Computed values

1. rock-salt titanium carbide (No. 225): r2SCAN+rVV10 calculated band gap 0.00 eV
2. MnF3 (P2/c): r2SCAN+U+rVV10 ΔE_f -2.68 eV/atom; vs observed: MnF3 (C2/c): formation enthalpy -1071.1 kJ/mol (298 K)